1. CuAl with Zn on 2 of 10 Cu sites: r²SCAN relative formation volume ΔV_f/V_elements 0.978 %, formation enthalpy -0.182 eV/atom, reaction energy for formation from competing phases 0.0098 eV/atom